| Formula | Space group | Method | Remark | Net magnetic moment [μB per formula unit] |
|---|---|---|---|---|
| MgHfAl | P$\bar{6}$, no. 174 | DFT-r2SCAN | the magnetic order is undecided | 0.01 |